1. amorphous 71SiO₂·29MgO: r2SCAN+rVV10 (remark: a learned potential made the glass) vibrational entropy S_vib at 300 K 1.76 k_B per atom, zero-point energy per atom 97.4 meV per atom
2. amorphous Si₅₄H₄₆ (ρ = 1.951 g/cm³): r2SCAN+rVV10 (remark: a learned potential made the glass) vibrational entropy S_vib at 300 K 1.70 k_B per atom, zero-point energy per atom 130 meV per atom
3. amorphous Si76H24 at 2.041 g/cm³: r2SCAN+rVV10 (remark: a learned potential made the glass) vibrational entropy S_vib at 300 K 2.08 k_B per atom, zero-point energy per atom 94.3 meV per atom
4. amorphous Co₂₅Cu₁₈.₈Nb₁₈.₈Ti₁₈.₈Zr₁₈.₈: r²SCAN (remark: a learned potential made the glass) vibrational entropy S_vib at 300 K 4.15 k_B per atom, zero-point energy per atom 30.0 meV per atom
5. amorphous 60SiO₂·40SrO: r2SCAN+rVV10 (remark: a learned potential made the glass) vibrational entropy S_vib at 300 K 2.24 k_B per atom, zero-point energy per atom 85.9 meV per atom
6. amorphous 50.7SnO₂·24.6Ga₂O₃·24.6In₂O₃: r2SCAN+rVV10 (remark: a learned potential made the glass) vibrational entropy S_vib at 300 K 2.44 k_B per atom, zero-point energy per atom 67.0 meV per atom
7. amorphous Al29Hf28Y22Zr21 oxide: r2SCAN+rVV10 (remark: a learned potential made the glass) vibrational entropy S_vib at 300 K 2.21 k_B per atom, zero-point energy per atom 72.0 meV per atom
8. amorphous Co₇₅Zr₂₀P₅: r²SCAN (remark: a learned potential made the glass; some cells are partly ordered) vibrational entropy S_vib at 300 K 3.81 k_B per atom, zero-point energy per atom 33.7 meV per atom
9. amorphous 63.6HfO₂·15.6Ta₂O₅·20.8SiO₂: r2SCAN+rVV10 (remark: a learned potential made the glass) vibrational entropy S_vib at 300 K 2.33 k_B per atom, zero-point energy per atom 75.2 meV per atom
10. amorphous 78.9SiO₂·14.3La₂O₃·6.9ZrO₂: r2SCAN+rVV10 (remark: a learned potential made the glass) vibrational entropy S_vib at 300 K 2.07 k_B per atom, zero-point energy per atom 90.3 meV per atom
11. amorphous Ge₁₇Sb₃₃S₅₀: r2SCAN+rVV10 (remark: a learned potential made the glass) vibrational entropy S_vib at 300 K 4.39 k_B per atom, zero-point energy per atom 33.0 meV per atom
12. amorphous Ga₃₀As₂₁Se₄₉: r2SCAN+rVV10 (remark: a learned potential made the glass) vibrational entropy S_vib at 300 K 4.55 k_B per atom, zero-point energy per atom 28.6 meV per atom
13. amorphous 85.2In₂O₃·14.8HfO₂: r2SCAN+rVV10 (remark: a learned potential made the glass) vibrational entropy S_vib at 300 K 2.71 k_B per atom, zero-point energy per atom 60.1 meV per atom
14. amorphous 70Al₂O₃·24Nb₂O₅·6La₂O₃: r2SCAN+rVV10 (remark: a learned potential made the glass) vibrational entropy S_vib at 300 K 1.86 k_B per atom, zero-point energy per atom 83.7 meV per atom
15. amorphous Si₂₃As₁₇Te₆₀: r2SCAN+rVV10 (remark: a learned potential made the glass) vibrational entropy S_vib at 300 K 5.06 k_B per atom, zero-point energy per atom 28.5 meV per atom
16. amorphous Si₄₅N₅₅ (ρ = 2.714 g/cm³): r2SCAN+rVV10 (remark: a learned potential made the glass) vibrational entropy S_vib at 300 K 1.27 k_B per atom, zero-point energy per atom 104 meV per atom
17. amorphous Ge₇Se₆₈S₂₅: r2SCAN+rVV10 (remark: a learned potential made the glass) vibrational entropy S_vib at 300 K 4.93 k_B per atom, zero-point energy per atom 29.7 meV per atom
18. amorphous 87.6HfO₂·12.4Sc₂O₃: r2SCAN+rVV10 (remark: a learned potential made the glass) vibrational entropy S_vib at 300 K 2.38 k_B per atom, zero-point energy per atom 67.9 meV per atom
19. amorphous Co₈₄Ta₄Zr₄B₈: r²SCAN (remark: a learned potential made the glass) vibrational entropy S_vib at 300 K 3.44 k_B per atom, zero-point energy per atom 40.3 meV per atom
20. amorphous B₆₁N₈H₃₁ (ρ = 1.175 g/cm³): r2SCAN+rVV10 (remark: a learned potential made the glass) vibrational entropy S_vib at 300 K 0.870 k_B per atom, zero-point energy per atom 168 meV per atom
21. amorphous Fe₇₇Ni₉B₁₄: r²SCAN (remark: a learned potential made the glass; some cells are partly ordered) vibrational entropy S_vib at 300 K 3.15 k_B per atom, zero-point energy per atom 45.3 meV per atom
22. amorphous 23.5Nb₂O₅·34.6TiO₂·22.2WO₃·19.8ZrO₂: r2SCAN+rVV10 (remark: a learned potential made the glass) vibrational entropy S_vib at 300 K 2.33 k_B per atom, zero-point energy per atom 72.9 meV per atom
23. amorphous Hf oxynitride with 50% N: r2SCAN+rVV10 (remark: a learned potential made the glass) vibrational entropy S_vib at 300 K 2.53 k_B per atom, zero-point energy per atom 67.4 meV per atom
24. amorphous Al₄₂.₈₆N₁₄.₂₉O₄₂.₈₆: r2SCAN+rVV10 (remark: a learned potential made the glass) vibrational entropy S_vib at 300 K 1.50 k_B per atom, zero-point energy per atom 92.4 meV per atom